Calculated properties

| Compound | Functional | Result |
|---|---|---|
| cubic SrMg(110) on top of cubic ZnGa2O4(110) | r²SCAN+rVV10 | minimum distance across the interface d_min 1.98 Å; interfacial dipole energy -1.40 eV |
| Fm-3m Co2FeAl(110) on R-3m Ba3As2O8(01-12) | r²SCAN+rVV10 | minimum distance across the interface d_min 2.07 Å; interfacial dipole energy 2.28 eV |
| rhombohedral Ni3Se2(10-11) on top of tetragonal NbP(001) | r²SCAN+rVV10 | minimum distance across the interface d_min 2.45 Å |
| tetragonal TaRu(101) on top of hexagonal AlN(11-20) | r²SCAN+rVV10 | minimum distance across the interface d_min 2.01 Å; interfacial dipole energy 0.658 eV |
| trigonal TiSe2(0001) on top of cubic CdS(110) | r²SCAN+rVV10 | minimum distance across the interface d_min 3.25 Å; interfacial dipole energy -0.0817 eV |
| cubic ScSe(100) on top of cubic Ir2P(100), lattice match 2 | r²SCAN+rVV10 | minimum distance across the interface d_min 2.40 Å; work function difference (ScSe minus Ir2P) -2.12 eV |
| hexagonal NbN(10-10) on top of cubic MgSe(100) | r²SCAN+rVV10 | minimum distance across the interface d_min 2.60 Å; interfacial dipole energy 0.323 eV |
| rhombohedral MoB2(10-14) on top of cubic CaS(100) | r²SCAN+rVV10 | minimum distance across the interface d_min 2.59 Å; interfacial dipole energy 1.61 eV |